Computed values

Task: estimate the PBEsol+D3(BJ)-ATM result for MgCuAgSiSe4 (I-4).
Answer: unit cell volume (Z = 2) 357.3 Å³

Task: estimate the GGA-PBEsol result for AgTaS3 (Cmcm).
Answer: unit-cell volume 358.1 Å³ and number of atoms in the cell 20

Task: estimate the GGA-PBEsol result for BaSe2O (P-421m).
Answer: cell volume V 196.9 Å³, number of formula units Z 2 and volume per atom 24.62 Å³

Q: What does r2SCAN+rVV10 give for AuGe3Te4 (Imm2)?
A: The unit cell volume (Z = 2) is 402.9 Å³.

Task: estimate the MACE-MPA-0 (machine-learned potential) result for LaCuPb (P63/mmc).
Answer: unit cell volume (6 atoms) 154.4 Å³

Q: What does GGA-PBEsol give for CsIO3 (Pmn21)?
A: The unit cell volume (Z = 2) is 195.4 Å³.

Q: What does r2SCAN meta-GGA give for Y10CoZn3 (P63/mmc)?
A: The cell volume is 740.9 Å³, the number of formula units Z is 2 and the volume per atom is 26.46 Å³.

Task: estimate the GGA-PBE result for Sn3C3Si2 (P3m1).
Answer: unit-cell volume 140.1 Å³ and number of atoms in the cell 8

Q: What does r2SCAN meta-GGA give for CoGa2 (P4/mmm)?
A: The cell volume is 43.83 Å³, the number of atoms in the cell is 3 and the volume per atom is 14.61 Å³.

Task: estimate the r2SCAN meta-GGA result for RbCdZrF7 (Cmcm).
Answer: unit cell volume 644.8 Å³, number of atoms in the cell 40 and volume per atom 16.12 Å³

Q: What does r2SCAN meta-GGA give for Au4CuIn (P3m1)?
A: The cell volume (Z = 1) is 104.6 Å³.

Task: estimate the PET-MAD-S 1.6 (machine-learned potential) result for Ti2HfCN2 (I4mm).
Answer: volume of the conventional unit cell (Z = 2) 126.9 Å³